crystal & space group & system & method & remark & result \\
\hline
Pb2RuTaO6 & P4/mmm & +2% biaxial strain in the (110) plane & DFT-r2SCAN & - & net magnetic moment 0.1 μB per atom \\
MgIn2GeN4 & Pmn21 & - & DFT-r2SCAN & - & density 5.84 g/cm³; cohesive energy 4.09 eV/atom \\
CsKPdH6 & F-43m & - & DD-PBE0 & - & calculated band gap 6.1 eV \\
Pb(PF6)F & P-1 & - & r2SCAN+rVV10 & - & electron density of states mass 1.5 m_e; effective density of conduction states at 300 K 4.7e+19 per cm³; distance to the next conduction band 0.46 eV; hole mass 6.2 m_e; hole density of states mass 8.3 m_e; effective density of valence states at 300 K 6e+20 per cm³ \\
BaSbF7 & P21/c & - & DFT-r2SCAN & - & electron density of states mass 0.89 m_e; effective density of conduction states at 300 K 2.1e+19 per cm³; distance to the next conduction band 0.53 eV; hole density of states mass 28 m_e; effective density of valence states at 300 K 3.7e+21 per cm³; distance to the next valence band 0.00 eV \\
Na4AgVCl8 & Cmmm & - & DFT-HSE06 & - & sizes of the largest moments within atomic spheres (V) 1.77 μB \\
LaPd5Si2 & Immm & - & DFT-r2SCAN & - & mean Bader basin volume (La) 21.1 Å³; mean Bader basin volume (Pd) 18.1 Å³; mean Bader basin volume (Si) 12.2 Å³ \\
amorphous Zr62Ni21Cu17 & - & - & DFT-r2SCAN & a learned potential made the glass & density 7.18 g/cm³ \\